Computed values

Calculations on ordered SnTe0.5S0.5 [P4/mmm, #123] with DFT-PBE yield a unit cell volume (4 atoms) of 116.7 Å³.
Calculations on V5Al [Cmmm, #65] with r2SCAN+D3(BJ)-ATM yield a unit cell volume (12 atoms) of 161.1 Å³.
Calculations on carlfriesite (CaTe3O8) with DFT (r2SCAN) yield a unit cell volume (48 atoms) of 646.6 Å³.
Calculations on V5Sn [Cmmm, #65] with DFT (r2SCAN) yield a unit cell volume (Z = 2) of 173.9 Å³ and a volume per atom of 14.49 Å³.